When PtN₂S₂ (C2/m) is calculated with r²SCAN+rVV10, the magnitude of the S quadrupole coupling constant is 10.9 MHz and the highest nuclear quadrupole resonance frequency of sulfur is 5.43 MHz.

When CoInCrS₃ (cobalt indium chromium sulfide) (P2₁/m) is calculated with DFT-r2SCAN, the magnitude of the In quadrupole coupling constant is 72.8 MHz, the highest nuclear quadrupole resonance frequency of indium is 11.4 MHz, the electric field gradient (EFG) Vzz at chromium nuclei is 0.59 ×10²¹ V/m², the Cr-site field-gradient asymmetry parameter is 0.56, the magnitude of the Cr quadrupole coupling constant is 2.13 MHz and the highest nuclear quadrupole resonance frequency of chromium is 1.12 MHz.

When Mg8PdCu2 (Immm) is calculated with DFT-r2SCAN, the magnitude of the Cu quadrupole coupling constant is 4.51 MHz and the highest nuclear quadrupole resonance frequency of copper is 2.51 MHz.

When Sr₄N₂IF (R3̄m) is calculated with DFT-r2SCAN, the magnitude of the I quadrupole coupling constant is 369 MHz, the highest nuclear quadrupole resonance frequency of iodine is 111 MHz, the electric field gradient (EFG) Vzz at fluorine nuclei is -1.37 ×10²¹ V/m² and the F-site field-gradient asymmetry parameter is 0.00.

We ran DFT-r2SCAN on the Ba-Pd-Zn compound BaPdZn (P2₁3) and found that its magnitude of the Pd quadrupole coupling constant is 148 MHz, its highest nuclear quadrupole resonance frequency of palladium is 44.4 MHz, its electric field gradient (EFG) Vzz at zinc nuclei is 6.74 ×10²¹ V/m², its Zn-site field-gradient asymmetry parameter is 0.00, its magnitude of the Zn quadrupole coupling constant is 19.9 MHz and its highest nuclear quadrupole resonance frequency of zinc is 5.97 MHz.

We ran DFT-r2SCAN on Sr₂CuRhO₆ (strontium copper rhodium oxide) (I4/m) and found that its magnitude of the Cu quadrupole coupling constant is 23.8 MHz, its highest nuclear quadrupole resonance frequency of copper is 11.9 MHz, its electric field gradient (EFG) Vzz at rhodium nuclei is 5.35 ×10²¹ V/m² and its Rh-site field-gradient asymmetry parameter is 0.01.

We ran r²SCAN+rVV10 on Na₂LaInI₆ (sodium lanthanum indium iodide) (R3) and found that its magnitude of the In quadrupole coupling constant is 23.6 MHz and its highest nuclear quadrupole resonance frequency of indium is 3.94 MHz.

When ReO₂ (rhenium oxide) (Pbcn) is calculated with DFT-r2SCAN, the magnitude of the O quadrupole coupling constant is 4.87 MHz and the highest nuclear quadrupole resonance frequency of oxygen is 1.38 MHz.